DFT results

W72Y15N13 glass / r2SCAN (remark: a learned potential made the glass; the alloy has partly unmixed; this method failed its lab check) / total thermal conductivity at 300 K 4.26 W/mK / κe at 300 K 3.77 W/mK / phonon thermal conductivity at 300 K 0.49 W/mK